DFT results

PBrCl₂ (No. 62) / PBE+D3 / net magnetic moment 0.00 μB per formula unit
Al₆NbTi (No. 123) / r2SCAN meta-GGA / net magnetic moment 0.00 μB per formula unit
CoOF (cobalt oxyfluoride) (No. 19) / r2SCAN+U / net magnetic moment 0.00 μB per formula unit
AlTiSc₂C₄ (No. 71) / r2SCAN meta-GGA / net magnetic moment 0.00 μB per formula unit
VBr₃ (vanadium(III) bromide) (No. 167) / r2SCAN+U+rVV10 / net magnetic moment 2.0 μB per formula unit
Fe₂BiTiO₆ (No. 146) / PBE+U (remark: another spin order may be lower) / net magnetic moment 0.98 μB per formula unit
Hg₃Te₂Br₂ (No. 199) / r2SCAN+rVV10 / net magnetic moment 0.00 μB per formula unit
PtRe₅B (No. 63) / r2SCAN meta-GGA / net magnetic moment 0.00 μB per formula unit
Al₂FeLi₃O₆ (No. 33) / r2SCAN+U / net magnetic moment 0.00 μB per formula unit
Be₂As₂O₇ (No. 162) / r2SCAN+rVV10 / net magnetic moment 0.00 μB per formula unit
perovskite-type Mn₄C / DFT (PBE) (remark: doubtful) / net magnetic moment 0.01 μB per formula unit
AlY₃Te₆ (No. 36) / r2SCAN+rVV10 / net magnetic moment 0.00 μB per formula unit
FeNi5Pt (Imm2) / DFT (PBEsol) (remark: another spin order may be lower) / net magnetic moment 6.14 μB per formula unit
Fe₂LaSi (No. 166) / HISS (remark: other calculations of this phase find no net moment) / net magnetic moment 5.10 μB per formula unit
ZnBe2O3 (Cmc21) / HSEsol / net magnetic moment 0.00 μB per formula unit
Pd₂SeI₂ (No. 92) / r2SCAN meta-GGA / net magnetic moment 0.00 μB per formula unit